Simulation summary

Crystal	Space group	System	Functional	Result
cubic Mg2Sn(110) on top of monoclinic HfSe3(001)	-	-	r²SCAN+rVV10 with HSE06 band edges	ΔEv (film relative to the substrate) 0.60 eV; ΔEc (film relative to the substrate) -0.19 eV
MgRh6Sb4	P-6m2	-	r2SCAN	reflectivity at 450 nm 48 %; reflectivity at 550 nm 48 %; reflectivity at 633 nm 48 %; reflectivity at 650 nm 49 %
In2Ga5	C2/m, No. 12	-	r2SCAN	hyperbolic window width 0.00 eV; absorptive part ε2 of the interband dielectric function averaged from 800 to 2500 nm 83
FeTaO4	C2/m, No. 12	-	r²SCAN+U	formation enthalpy -2.58 eV/atom
TiSb3S8	R-3m, No. 166	-	r²SCAN+rVV10	ħω_p 2.91 eV; vF,rms 5.45 ×10⁵ m/s; λ × ρ0 32.5 ×10⁻¹⁶ Ω m²; smallest principal plasma frequency 1.06 eV; ħω_p (max) 3.49 eV; resistivity–mean free path product along the best axis 22.8 ×10⁻¹⁶ Ω m²
Ni5B2	C2/c	(310) surface, no spin	RPBE	workfunction 4.88 eV
GeF2	P2_12_12_1, No. 19	-	derived from HSE06, and from the study of self-trapping (r²SCAN+rVV10, with the carrier's self-interaction removed), with any spin-orbit correction	calculated Eg (incl. any SOC shift) − STH level depth 2.07 eV
CaC6	R-3m	-	HSE06 with spin–orbit coupling	intrinsic conductivity per unit relaxation time (σ/τ) at room temperature 830 ×10¹⁸ per Ω m s; intrinsic conductivity per unit relaxation time (σ/τ) at T = 600 K 830 ×10¹⁸ per Ω m s; intrinsic conductivity per unit relaxation time (σ/τ) at T = 900 K 820 ×10¹⁸ per Ω m s